DFT results

YBe4Al (space group F-43m) by r2SCAN -> volume of the unit cell 311.0 Å³, number of formula units Z 4
CoNi8 (space group I4/mmm) by SevenNet-0 (machine-learned potential) -> volume of the unit cell 195.0 Å³, number of formula units Z 2
CuIn3Sb2Te2 (space group P-4m2) by LDA -> volume of the unit cell (8 atoms) 248.7 Å³, volume per atom 31.09 Å³
Cs2H2Po (space group C2/c) by r2SCAN+rVV10 -> volume of the unit cell (Z = 4) 725.8 Å³
zinc-blende GaBi (space group F-43m) by PBE+D3 -> volume of the unit cell 263.4 Å³, number of formula units Z 4
Ne (space group Fm-3m) by r2SCAN+D3(BJ) (remark: doubtful: two programs disagree under rVV10) -> volume of the unit cell (4 atoms) 69.15 Å³
Mn2CoB2 (space group P4/mbm) by r2SCAN -> volume of the unit cell 90.90 Å³, number of atoms in the cell 10
fluorite-type Al2Cu by MACE-MPA-0 (machine-learned potential) -> volume of the unit cell 193.8 Å³, number of atoms in the cell 12
RbZnP (space group P63/mmc) by HSE06 -> volume of the unit cell 159.6 Å³, number of atoms in the cell 6
Nb5Hf (space group C2/m) by PBEsol -> volume of the unit cell (12 atoms) 217.1 Å³
ordered CaHg0.5Zn0.5S2 (space group R3m) by HSE06 -> volume of the unit cell (hexagonal axes) 642.8 Å³, number of atoms in the cell 24
Cu3N (space group Pm-3m) by r2SCAN -> volume of the unit cell (4 atoms) 54.35 Å³
Ba2CaSeO6 (space group Fm-3m) by r2SCAN -> volume of the unit cell (40 atoms) 553.9 Å³
LaC9 (space group P-62m) by r2SCAN+rVV10 -> volume of the unit cell (40 atoms) 449.2 Å³
FePdSe4 (space group R-3) by PET-OMat-S (machine-learned potential) -> volume of the unit cell (hexagonal axes) 1315 Å³, number of atoms in the cell 72
BiSb3S6 (space group Pm) by SCAN+rVV10 -> volume of the unit cell 250.9 Å³, number of formula units Z 1